r2SCAN+rVV10 predicts that α-Ag3VO4 has a unit-cell volume (Z = 4) of 451.2 Å³. r2SCAN predicts that tetragonal MgPd2Zn (P4/mmm, no. 123) has a volume of the unit cell of 59.24 Å³ and a number of formula units Z of 1. PBEsol gives Cd3Zn2S3Se2 (Imm2) a volume of the unit cell of 472.4 Å³ and a number of formula units Z of 2. r2SCAN+rVV10 predicts that tetragonal MgBe3Te4 (P-4m2, no. 115) has a volume of the conventional unit cell (8 atoms) of 199.0 Å³. r2SCAN+D3(BJ)-ATM predicts that orthorhombic K2TaBiO6 (Amm2, no. 38) has a conventional cell volume (Z = 2) of 270.9 Å³. PBEsol gives trigonal Mg2CdZnO4 (P3m1, no. 156) a volume of the unit cell of 103.9 Å³ and a number of atoms in the cell of 8. PET-MAD-S 1.6 (machine-learned potential) gives hexagonal ScVPSb (P6_3mc, no. 186) a unit cell volume (8 atoms) of 148.3 Å³ and a volume per atom of 18.53 Å³. PET-MAD-S 1.6 (machine-learned potential) predicts that tetragonal Tl2AsF5 (I4mm, no. 107) has a volume of the conventional unit cell (Z = 2) of 304.4 Å³. MACE-MPA-0 (machine-learned potential) gives rhombohedral TlYbO2 (R-3m, no. 166) (remark: doubtful: it relaxed to a cell whose proportions differ from the given one's by over 8%) a volume of the conventional unit cell (hexagonal axes, Z = 3) of 178.9 Å³. r2SCAN predicts that tetragonal LaMg2GaSn (I4mm, no. 107) has a conventional cell volume (10 atoms) of 247.4 Å³. LDA gives orthorhombic La2ScNb (Pmm2, no. 25) (remark: doubtful) a cell volume V (4 atoms) of 97.72 Å³ and a volume per atom of 24.43 Å³. LDA gives trigonal NbVS3Te (P3m1, no. 156) a cell volume V of 113.3 Å³, a number of formula units Z of 1 and a volume per atom of 18.89 Å³. HSE06+D3 predicts that γ-GaSe (R3m, no. 160) has a volume of the conventional unit cell (hexagonal axes) of 298.9 Å³ and a number of formula units Z of 6. r2SCAN predicts that Ca2CuNiN2 (P42/mnm) has a unit cell volume (12 atoms) of 178.8 Å³ and a volume per atom of 14.90 Å³. r2SCAN+U predicts that triclinic Cs3NiO2(O2)2 (P-1, no. 2) has a unit cell volume (20 atoms) of 455.6 Å³. PBEsol gives orthorhombic Ge2SnSiO8 (Immm, no. 71) a cell volume V (24 atoms) of 234.4 Å³. HSEsol predicts that WRuNi2 (P4/mmm) has a unit cell volume of 48.29 Å³ and a number of formula units Z of 1. SG4 predicts that tetragonal CsKS (P4_2/mmc, no. 131) has a cell volume (Z = 2) of 234.6 Å³ and a volume per atom of 39.10 Å³. r2SCAN gives monoclinic Hg2Mo5O16 (P2/c, no. 13) a cell volume V of 682.2 Å³ and a number of formula units Z of 2. r2SCAN gives α-TeO2 (P4_12_12, no. 92) a cell volume V of 180.7 Å³ and a number of formula units Z of 4. r2SCAN predicts that monoclinic Au8Ga2Sb (C2/m, no. 12) has a volume of the conventional unit cell (Z = 2) of 409.6 Å³ and a volume per atom of 18.62 Å³. r2SCAN gives tetragonal Mg3Cd3La8Ge2 (I4/mmm, no. 139) a cell volume V of 950.0 Å³ and a number of atoms in the cell of 32. EAM (force field) gives rhombohedral PtAu (R-3m, no. 166) a cell volume (hexagonal axes) of 95.73 Å³, a number of formula units Z of 3 and a volume per atom of 15.96 Å³. r2SCAN gives Sr7Ru12O36(O2)2 (P-1) a volume of the conventional unit cell of 828.4 Å³ and a number of atoms in the cell of 59. r2SCAN gives MgNi3B (Pm-3m) a unit cell volume (5 atoms) of 55.99 Å³ and a volume per atom of 11.20 Å³. HSE06+D3 predicts that Ti6PoS14 (R-3) has a conventional cell volume (hexagonal axes, Z = 3) of 1319 Å³ and a volume per atom of 20.93 Å³. r2SCAN+rVV10 gives CsLi2SbS4 (I-42m) a volume of the unit cell of 420.6 Å³, a number of formula units Z of 2 and a volume per atom of 26.29 Å³. r2SCAN gives orthorhombic La5Si3N9 (Cmce, no. 64) a conventional cell volume (136 atoms) of 1957 Å³. BEEF-vdW predicts that monoclinic MgGa2Se2Te2 (C2, no. 5) has a cell volume of 424.1 Å³ and a number of formula units Z of 2. SevenNet-l3i5 (machine-learned potential) gives tetragonal Ba2TiZrO6 (P4/mmm, no. 123) a unit cell volume of 143.3 Å³, a number of atoms in the cell of 10 and a volume per atom of 14.33 Å³. PBEsol predicts that tetragonal TaW2Al5 (P4/mmm, no. 123) has a cell volume (Z = 1) of 122.9 Å³ and a volume per atom of 15.37 Å³. PBE predicts that orthorhombic RaNpO3 (Imma, no. 74) has a unit-cell volume of 352.4 Å³, a number of formula units Z of 4 and a volume per atom of 17.62 Å³.